Computed values

Q: What does r²SCAN give for GdAl23GeSi5O48 [P1]?
A: The bulk modulus is 197 GPa.

Task: estimate the r²SCAN result for Sc6Si [Pbcm, orthorhombic].
Answer: density 2.99 g/cm³, energy above competing phases 99 meV/atom, cohesive energy 4.33 eV/atom and states at Fermi level 0.94 per eV per atom

Q: What does r2SCAN+rVV10 give for HfInLiBr6 [P-31c, trigonal]?
A: The theoretical band gap is 2.1 eV.

Q: What does r2SCAN+rVV10 give for SnSc2Se4 [Fd-3m, cubic]?
A: The energy above hull is 103 meV/atom, the cohesive energy is 4.69 eV/atom, the density is 4.57 g/cm³ and the formation energy with spin-orbit coupling is -1.441 eV/atom.

Q: What does r2SCAN+rVV10 give for C14H15ClN2 [P2_1, monoclinic]?
A: The field gradient Vzz (Cl) is 34.7 ×10²¹ V/m², the field gradient's asymmetry (Cl) is 0.10, the quadrupole coupling size (Cl) is 68.5 MHz and the highest NQR line (Cl) is 34.3 MHz.

Q: What does r²SCAN give for In2K2GeO6 [C2/m, monoclinic]?
A: The energy above hull is 65 meV/atom, the cohesive energy is 4.32 eV/atom and the density is 4.95 g/cm³.

Task: estimate the r2SCAN+U result for Mn2Sr2O5 [Cmmm, orthorhombic].
Answer: formation energy -2.5 eV per atom

Task: estimate the r²SCAN result for Al5Pt3Er [Pnma, orthorhombic].
Answer: shear modulus 46.8 GPa, Young's modulus 127 GPa, Poisson ratio 0.35, density 9.71 g/cm³, hydrostatic bulk modulus 144 GPa and universal anisotropy index 0.45

Q: What does HSE06 give for NbLi2O3 [C2/m, monoclinic]?
A: The theoretical least direct gap is 2.12 eV and the theoretical band gap with spin-orbit coupling is 1.64 eV.

Task: estimate the r2SCAN+rVV10 with HSE06 band edges result for AgInSe2(110) on ZnSnAs2(110) (remark: not checked against measurements).
Answer: valence offset (film less substrate) -0.57 eV and conduction offset (film less substrate) -0.33 eV

Task: estimate the r²SCAN result for the (10-11) surface plane of GdB2 [P6/mmm, hexagonal] (outermost layer B, subsurface Gd).
Answer: work function 3.0 eV

Task: estimate the SevenNet-0 (machine-learned potential) result for Ag2AuSc [P4mm, tetragonal].
Answer: lowest optical phonon at the zone centre (negative if imaginary) 68.57 cm⁻¹

Task: estimate the r²SCAN result for AlTi3Ru2 [Amm2, orthorhombic].
Answer: volume 15 Å³ per atom

Task: estimate the r2SCAN+rVV10 result for NdAlO3(11-20)/rhombohedral GeTe(11-20).
Answer: work of separation 0.61 J/m², shortest distance across 2.01 Å and interface dipole -0.51 eV

Task: estimate the r²SCAN result for Zn3Ti5 [P4/mmm, tetragonal].
Answer: electrons per atom (filled shells, Ti 3d) 3.1, band centre from the Fermi level (filled shells, Ti 3d) -1.45 eV, electrons per atom (filled shells, Zn 3d) 9.9 and band centre from the Fermi level (filled shells, Zn 3d) -7.35 eV

Task: estimate the r²SCAN result for Nb10FeCo [I4/mmm].
Answer: density of states within about 0.4 eV of the Fermi level 1.014 states/eV per atom, spin polarisation near the Fermi level 10.87 %, largest spin moment on one atom 2.070 μB and energy of mixing from Nb5Fe and Nb5Co in the P4/mmm structure -21.49 meV/atom

Task: estimate the HSE06 result for CdAlSbSe [R3m] (-1% biaxial strain in the (0001) plane).
Answer: volume 29 Å³ per atom

Q: What does SG4 give for Cs2PdBiSb [C2/m] (2 + 2 superlattice)?
A: The electron effective mass is 0.22 electron masses.

Task: estimate the r²SCAN result for InZn7La2 [P-4m2, tetragonal].
Answer: phonon-limited resistivity at 300 K 36 μΩ cm

Q: What does HSE06 give for In3NAs2 [P3m1, trigonal]?
A: The volume is 24 Å³ per atom.

Q: What does r2SCAN shifted to the HSE06 gap give for ScP2O7 [P2_1, monoclinic]?
A: The theoretical onset above band gap is 0.18 eV and the onset of direct absorption at 10 per μm is 0.61 eV.

Q: What does r²SCAN give for ZnAgCa2 [P2_1/m, monoclinic]?
A: The plasma frequency is 4.61 eV, the rms Fermi velocity is 5.75 ×10⁵ m/s, the resistivity times mean free path is 14.4 ×10⁻¹⁶ Ω m², the lowest plasma frequency is 3.76 eV, the highest plasma frequency is 5.56 eV and the resistivity times mean free path along best axis is 10.5 ×10⁻¹⁶ Ω m².

Task: estimate the r²SCAN result for the (001) surface plane of SrCaCuP2O8 [P-1, triclinic] (outermost layer Sr, subsurface 2 O).
Answer: moment within spheres of topmost atoms (Cu) 0.69 μB

Q: What does r2SCAN+rVV10 with HSE06 band edges give for Pm-3n Nb3Au(110) on F-43m ScNiBi(110) (remark: this method failed a lab check: a barrier's change between two metals on one substrate)?
A: The electron barrier is 0.253 eV and the hole barrier is -0.0485 eV.